DFT results

G₀W₀@r2SCAN gives HfNbO4 in I41md (start: r²SCAN) an exchange splitting of the conduction band minimum from G0W0 on top of r2SCAN of 0.00 eV and a quasiparticle spin splitting of the VB edge in r²SCAN-based G_0W_0 of 0.00 eV.